PBE run on Ag2MoO4 (space group Fd-3m) finished: electronic permittivity = 5.06
HSE06 run on InAl3P3Sb (space group P3m1) (remark: without LO-TO splitting) finished: top optical phonon = 456 cm-1
r2SCAN run on Fr3Ru2O8 (space group R-3m) finished: sizes of spin moments (with spin-orbit coupling, Ru) = 0.58 μB, net spin moment (with spin-orbit coupling) = 2.99 μB per formula unit
r2SCAN run on LaZrCu2 (space group P4/mmm) finished: width of hyperbolic range = 0.00 eV, mean interband ε2 from 800 to 2500 nm = 29
r2SCAN run on SrAuCd (space group Pnma) finished: field gradient Vzz (Sr) = 2.97 ×10²¹ V/m², field gradient's asymmetry (Sr) = 0.31, quadrupole coupling size (Sr) = 21.9 MHz, highest NQR line (Sr) = 3.63 MHz, field gradient Vzz (Cd) = -4.61 ×10²¹ V/m², field gradient's asymmetry (Cd) = 0.02
MACE-MPA-0 (machine-learned potential) run on Nb2Ni (space group I4/mcm), +2.4% biaxial strain in the (100) plane (remark: without LO-TO splitting) finished: top optical phonon = 231 cm-1
r2SCAN run on CaMn2B6 (space group Immm) finished: plasma frequency = 2.88 eV, rms Fermi velocity = 3.60 ×10⁵ m/s, resistivity times mean free path = 22.6 ×10⁻¹⁶ Ω m², lowest plasma frequency = 2.37 eV, highest plasma frequency = 3.68 eV, resistivity times mean free path along best axis = 13.9 ×10⁻¹⁶ Ω m²
Boltzmann equation in PBEsol run on Ca3SnTe4 (space group P4/mmm), temperature: 300 finished: mean lattice thermal conductivity at 300 K by the Boltzmann equation in PBEsol = 4.99 W/(m K), lattice thermal conductivity in its worst direction at 300 K by the Boltzmann equation in PBEsol = 3.47 W/(m K), ratio of the best direction's lattice thermal conductivity to the worst's at 300 K by the Boltzmann equation in PBEsol = 1.66, mean width of the phonons, as a share of their frequency, at 300 K by the Boltzmann equation in PBEsol = 1.98 %, share of the lattice thermal conductivity that is tunnelling between modes at 300 K by the Boltzmann equation in PBEsol = 2.60 %
r2SCAN+rVV10 with HSE06 band edges run on Sr3AlP3 (space group Cmce), aluminum-site vacancy (V(Al)) (remark: further charges may be stable) finished: unpaired electrons (charge +3) = 0.00, unpaired electrons (charge +1) = 0.00, unpaired electrons (charge -2) = 1, unpaired electrons (charge -3) = 0.00
r2SCAN+rVV10 run on Pb2CdS3 (space group Imm2) finished: volume = 25 Å³/atom
r2SCAN+U+rVV10 run on TlCuMnCl6 (space group C2) finished: band centre from the valence band top (filled shells, Mn 3d) = -3.98 eV, electrons per atom (filled shells, Cl 3p) = 5.5, band centre from the valence band top (filled shells, Cl 3p) = -2.52 eV
LDA run on Heusler MnFe2Si, (110) in-plane biaxial strain of +0.8% finished: density of states within about 0.2 eV of the Fermi level = 1.010 states/eV per atom, mean Fermi velocity = 1.337 10⁵ m/s, spin polarisation near the Fermi level = 96.37 %, largest spin moment on one atom = 2.305 μB
r2SCAN run on La3Ag4Sn2Ge2 (space group Immm) finished: interband ε2 (0.5 eV) = 27, interband ε2 (0.75 eV) = 15, interband ε2 (1 eV) = 16, interband ε2 (1.25 eV) = 19, interband ε2 (1.5 eV) = 23, interband ε2 (2 eV) = 19
HSE06 run on Ba2AgCuTe2F2 (space group P-4m2) finished: calculated band gap = 2.4 eV
HSE06 run on RaCr2Bi2 (space group I4/mmm) finished: density of states within about 0.2 eV of the Fermi level = 0.329 states/eV per atom, largest spin moment on one atom = 4.006 μB
PBEsol+DMFT run on Ti3SnN (space group Cmcm) finished: largest lasting moment of a d shell in the paramagnet = 0.179 μB, largest instantaneous moment of a d shell = 1.604 μB, mass enhancement of the quasiparticles = 1.232
r2SCAN run on Sr5AuZn2 (space group I4/mcm) finished: mean Bader basin volume (Sr) = 26.2 Å³, mean Bader basin volume (Au) = 59.3 Å³, mean Bader basin volume (Zn) = 41.3 Å³
r2SCAN run on HfTaSn (space group I4/mmm) finished: mean Bader basin volume (Hf) = 16.6 Å³, mean Bader basin volume (Ta) = 18.6 Å³, mean Bader basin volume (Sn) = 27.1 Å³
r2SCAN+rVV10 run on CuC3N3H4Cl (space group P-1) finished: electron mass within layers = 2.8 m_e, electron density of states mass = 3.2 m_e, effective density of conduction states at 300 K = 1.5e+20 per cm³, distance to the next conduction band = 0.21 eV, hole mass = 14 m_e, hole mass within layers = 19 m_e
r2SCAN run on MgSn4 (space group I4/mmm) finished: states at the Fermi level = 0.22 per eV per atom
r2SCAN+rVV10 run on In2Te3 (space group Cc) finished: calculated band gap = 0.9 eV; vs lab value: In2Te3 (F-43m): band gap = 1.0 eV (298 K)
r2SCAN shifted to the HSE06 gap run on CaBi2PdO6 (space group R3) finished: refractive index at long wavelengths = 2.51, electronic permittivity = 6.32, refractive index at 589 nm = 2.72, birefringence at long wavelengths = 0.074, birefringence at 589 nm = 0.117, onset of direct absorption at 1 per μm = 2.55 eV
HSE06+BSE run on BeSe (space group P4/nmm), ε_[100] = -0.5%, uniaxial finished: refractive index at 589 nm with excitons = 2.518
r2SCAN run on YHf2Co9 (space group R-3m) finished: electrons per atom (filled shells, Y 4d) = 2.4, band centre from the Fermi level (filled shells, Y 4d) = -2.83 eV, electrons per atom (filled shells, Hf 5d) = 3.2, band centre from the Fermi level (filled shells, Hf 5d) = -2.78 eV, electrons per atom (filled shells, Co 3d) = 7.8, band centre from the Fermi level (filled shells, Co 3d) = -2.61 eV
HSE06 run on IrV3O9 (space group C2/c), (001) facet, terminated by a half-occupied layer of IrO, with O beneath, from the bulk band edges finished: surface electron affinity = 5.0 eV
r2SCAN run on Ba3Ti2O7 (space group Fmm2) (remark: without LO-TO splitting) finished: top optical phonon = 616 cm-1
HSE06 run on Ba3Rh(BO3)3 (space group R-3) finished: calculated least direct gap = 3.81 eV, calculated band gap with spin-orbit coupling = 3.80 eV
r2SCAN run on Ga2Al3BiSb3As (space group P1) finished: net moment = 0.0 μB/atom
PBEsol run on In4P3As (space group P3m1) finished: lowest optical phonon at the zone centre (negative if imaginary) = 37.73 cm⁻¹
r2SCAN run on Hf5BN4 (space group I4/m), (110) facet finished: work function = 2.3 eV
r2SCAN run on V2FeCo (space group P4/mmm) finished: energy of formation = -0.1 eV/atom
r2SCAN run on SrLaMgRuO6 (space group Pc), at T = 600 K finished: frequency below which heat is carried in 100 nm grains (50%) = 59 cm-1, frequency below which heat is carried in 100 nm grains (90%) = 323 cm-1